DFT results

* CaCu (R-3m): r2SCAN+rVV10 E_above_hull 13 meV per atom, energy of cohesion 3.24 eV per atom, DOS at the Fermi level 0.54 per eV per atom, bare Sommerfeld coefficient 2.54 mJ/(mol K²), mass density 3.29 g/cc [measured: CaCu (α, Pnma): density = 3.52 g/cm³ (X-ray diffraction)]